Computed values

hybrid DFT (HSE06) predicts that NiAu4Ag [P4/mmm] has a unit-cell volume of 98.09 Å³, a number of formula units Z of 1 and a volume per atom of 16.35 Å³.
PET-MAD-S 1.6 (machine-learned potential) predicts that F<sub>6</sub>GaSnTl [P3] has a unit-cell volume (9 atoms) of 149.3 Å³.
SG4 gives La4Ir3Zn [Pmm2] a unit-cell volume of 189.5 Å³, a number of formula units Z of 1 and a volume per atom of 23.69 Å³.
DFT (PBEsol) gives VW [Pm-3m] a unit-cell volume of 28.32 Å³, a number of formula units Z of 1 and a volume per atom of 14.16 Å³.
HISS predicts that Ca<sub>3</sub>H<sub>2</sub>Pb [Cmcm] has a unit-cell volume of 538.4 Å³ and a number of atoms in the cell of 24.
DFT (r2SCAN) gives Li<sub>2</sub>MgN<sub>2</sub>Zn [R3m] a unit-cell volume (hexagonal axes) of 177.7 Å³ and a number of formula units Z of 3.
hybrid DFT (HSE06) predicts that O<sub>32</sub>Sr<sub>7</sub>Ti<sub>12</sub>Zn [Cm] has a unit-cell volume of 1375 Å³, a number of formula units Z of 2 and a volume per atom of 13.22 Å³.
DFT (PBEsol) predicts that CuAlTe2 [P3m1] has a unit-cell volume (Z = 1) of 108.2 Å³.
DFT (r2SCAN) predicts that Ba<sub>4</sub>O<sub>9</sub>Sr [I4/mmm] has a unit-cell volume of 471.0 Å³, a number of formula units Z of 2 and a volume per atom of 16.82 Å³.
rev-vdW-DF2 predicts that AgAl<sub>4</sub>Ni<sub>2</sub>Rh [P4/mmm] has a unit-cell volume (Z = 1) of 107.2 Å³.
DFT (PBEsol) gives AgCu<sub>4</sub>Pt<sub>2</sub>Ru [R-3m] a unit-cell volume (hexagonal axes) of 316.8 Å³ and a number of atoms in the cell of 24.
DFT (PBEsol) predicts that Cr<sub>3</sub>Fe<sub>3</sub>Ga<sub>2</sub> [Amm2] has a unit-cell volume of 186.5 Å³ and a number of formula units Z of 2.
DFT (r2SCAN) gives BaPtSi3 [I4mm] a unit-cell volume (10 atoms) of 197.3 Å³.
DFT (PBEsol) gives Al<sub>2</sub>AsB<sub>2</sub>P<sub>3</sub> [P3m1] a unit-cell volume (8 atoms) of 129.7 Å³.
PET-OMAD-S (machine-learned potential) predicts that CLu<sub>3</sub>S<sub>3</sub>Sc [Amm2] has a unit-cell volume (16 atoms) of 279.2 Å³.
DFT-LDA predicts that CuMgNiY<sub>2</sub> [Cmmm] has a unit-cell volume (Z = 4) of 388.4 Å³.
DFT (r2SCAN) predicts that Pa2TcGa [Fm-3m] has a unit-cell volume of 333.8 Å³, a number of atoms in the cell of 16 and a volume per atom of 20.86 Å³.
BEEF-vdW gives InPt<sub>6</sub>Sc [P4/mmm] a unit-cell volume (8 atoms) of 133.0 Å³.
PET-OMat-S (machine-learned potential) gives AlNb<sub>3</sub>PtW<sub>3</sub> [R3] a unit-cell volume (hexagonal axes, 24 atoms) of 400.8 Å³.
DFT (r2SCAN) predicts that Br<sub>4</sub>F<sub>2</sub>Rb<sub>2</sub>V [I4/mmm] has a unit-cell volume (Z = 2) of 532.3 Å³.
HSEsol gives Hg<sub>3</sub>STe<sub>2</sub> [Imm2] a unit-cell volume (Z = 2) of 369.4 Å³.
rigid-ion Morse (force field) gives BaZrO<sub>3</sub> (BZO) [Imma] (remark: doubtful) a unit-cell volume of 295.5 Å³, a number of formula units Z of 4 and a volume per atom of 14.78 Å³.
DFT (r2SCAN) predicts that CrFe<sub>5</sub>Ga<sub>2</sub> [I4/mmm] (remark: doubtful: it relaxed to a cell whose proportions differ from the given one's by over 8%) has a unit-cell volume (Z = 2) of 196.9 Å³.
vdW-DF3-opt2 predicts that orthorhombic GeS2 [Fdd2] has a unit-cell volume of 1817 Å³ and a number of atoms in the cell of 72.
DFT (r2SCAN) predicts that Mn<sub>3</sub>Si<sub>2</sub>W<sub>3</sub> [R32] has a unit-cell volume (hexagonal axes, 24 atoms) of 307.4 Å³.
PET-MAD-S 1.6 (machine-learned potential) gives KAt [F-43m] a unit-cell volume of 561.4 Å³ and a number of atoms in the cell of 8.
r2SCAN+D3(BJ)-ATM gives C<sub>7</sub>H<sub>3</sub>F<sub>2</sub>N [P2<sub>1</sub>/m] a unit-cell volume (26 atoms) of 296.2 Å³.
DFT (PBEsol) predicts that KNaAg2C4N4 [P2/m] has a unit-cell volume of 240.6 Å³ and a number of formula units Z of 1.
DFT (PBE) predicts that Ga<sub>2</sub>MgSc<sub>2</sub> [P4/mbm] has a unit-cell volume of 201.4 Å³ and a number of atoms in the cell of 10.
SevenNet-0 (machine-learned potential) predicts that L12 Ni3Pd [Pm-3m] has a unit-cell volume (4 atoms) of 48.23 Å³.
DFT (r2SCAN) predicts that ScSi<sub>6</sub>Zr<sub>2</sub> [Cmcm] has a unit-cell volume (Z = 4) of 603.7 Å³.
DFT (r2SCAN) predicts that PbSe<sub>6</sub>Sn<sub>5</sub> [C2/m] has a unit-cell volume (Z = 2) of 661.7 Å³ and a volume per atom of 27.57 Å³.